DFT results

MACE-MPA-0 (machine-learned potential) predicts that the lithium sodium gold oxide Li2NaAuO in #123 has a volume of the unit cell of 75.26 Å³, a number of formula units Z of 1 and a volume per atom of 15.05 Å³. r²SCAN predicts that the cesium yttrium manganese selenide CsYMnSe3 in #63 has a volume of the unit cell (24 atoms) of 747.6 Å³. MACE-MPA-0 (machine-learned potential) predicts that the tantalum aluminum carbide Ta3Al3C5 in #194 has a volume of the unit cell of 247.5 Å³ and a number of atoms in the cell of 22. BEEF-vdW predicts that YMoN3 in Ama2 has a volume of the unit cell of 297.5 Å³, a number of formula units Z of 4 and a volume per atom of 14.88 Å³.